| Compound | Symmetry | Theory | Electric field gradient Vzz at Rb [×10²¹ V/m²] | (Vxx − Vyy)/Vzz at the Rb site | Magnitude of the Rb quadrupole coupling constant [MHz] | Highest Rb NQR frequency [MHz] | Electric field gradient Vzz at Bi [×10²¹ V/m²] | (Vxx − Vyy)/Vzz at the Bi site |
|---|---|---|---|---|---|---|---|---|
| RbBi(SeO4)2 | P-3 | DFT-r2SCAN | 4.12 | 0.00 | 13.3 | 6.65 | -6.42 | 0.00 |